Simulation summary

r²SCAN run on MgCoGe2(001) surface (space group Cmcm) finished: adsorption energy of the undissociated NH3 molecule with the r²SCAN meta-GGA = -0.51 eV
r²SCAN run on α-GdC2(110) surface finished: adsorption energy of the undissociated NH3 molecule with the r²SCAN meta-GGA = -0.70 eV